Calculated properties

* K6Si2O7 [P21/c, monoclinic]: r2SCAN shifted to the HSE06 gap direct optical absorption onset E_onset at 1 μm⁻¹ 6.14 eV, computed absorption threshold measured from the band-gap energy 0.89 eV, direct optical absorption onset E_onset at 10 μm⁻¹ 6.85 eV, direct absorption coefficient at 589 nm 0.00 per μm, limiting efficiency of a 0.5-micrometre-thick solar cell based on the direct absorption spectrum 0.0 %
* Fr2NiO2 [I4/mmm]: r2SCAN+U+rVV10 shifted to the HSE06 gap direct optical absorption onset E_onset at 1 μm⁻¹ 4.25 eV, computed absorption threshold measured from the band-gap energy 0.07 eV, direct optical absorption onset E_onset at 10 μm⁻¹ 4.31 eV, direct absorption coefficient at 589 nm 0.00 per μm, limiting efficiency of a 0.5-micrometre-thick solar cell based on the direct absorption spectrum 0.0 %
* Li2SnBr4 [C2/m, monoclinic]: r2SCAN+rVV10 shifted to the HSE06 gap direct optical absorption onset E_onset at 1 μm⁻¹ 3.21 eV, computed absorption threshold measured from the band-gap energy 0.17 eV, direct optical absorption onset E_onset at 10 μm⁻¹ 3.83 eV, direct absorption coefficient at 589 nm 0.00 per μm, limiting efficiency of a 0.5-micrometre-thick solar cell based on the direct absorption spectrum 2.6 %
* Cs2LiScCl6 [R-3m]: r2SCAN+rVV10 shifted to the HSE06 gap direct optical absorption onset E_onset at 1 μm⁻¹ 5.59 eV, computed absorption threshold measured from the band-gap energy 0.18 eV, direct optical absorption onset E_onset at 10 μm⁻¹ 5.75 eV, direct absorption coefficient at 589 nm 0.00 per μm, limiting efficiency of a 0.5-micrometre-thick solar cell based on the direct absorption spectrum 0.0 %